DFT results

When Sr16PbBi7PtSc7O48 (P-1) is calculated with r2SCANh, the unit cell volume is 1092 Å³ and the number of atoms in the cell is 80.

We ran GGA-PBEsol on rhombohedral ZnAl4As4S (R3m) and found that its unit cell volume (hexagonal axes) is 665.2 Å³ and its number of formula units Z is 3.